First-principles data

ZrGeTe3Se (space group Cmc21) by r2SCAN+rVV10 → E_hull 39 meV atom⁻¹, E_coh per atom 4.04 eV atom⁻¹, mass per unit volume 6.15 g cm⁻³, ΔE_f with SOC -0.660 eV atom⁻¹